Within OFR2, BaS6 (C2/c) is found to have a unit cell volume (28 atoms) of 723.7 Å³.

LaAs (F-43m) was studied in MACE-MPA-0 (machine-learned potential), where its unit cell volume (8 atoms) equals 315.8 Å³ and its volume per atom equals 39.48 Å³.

Within PET-MAD-S 1.6 (machine-learned potential), SnS₂ (Fd3̄m, no. 227) is found to have a unit cell volume of 1132 Å³ and a number of atoms in the cell of 48.

η-AuSn₄ (Ccce, no. 68) was studied in optB88-vdW, where its unit cell volume (20 atoms) equals 556.0 Å³.

Within r2SCAN, Ca2HfTaAs4 (P2/m) is found to have a unit cell volume (Z = 1) of 175.0 Å³.

ordered Zr₀.₂₅Ti₀.₇₅O₂ (P3m1, no. 156) was studied in PBE, where its unit cell volume equals 314.3 Å³ and its number of atoms in the cell equals 12.

Within SevenNet-l3i5+D3(BJ) (machine-learned potential), scheelite LaNbO₄ is found to have a unit cell volume (Z = 4) of 340.4 Å³.

CsC₂ (R3̄m, no. 166) was studied in r²SCAN+rVV10, where its unit cell volume (hexagonal axes) equals 1290 Å³, its number of atoms in the cell equals 36 and its volume per atom equals 35.84 Å³.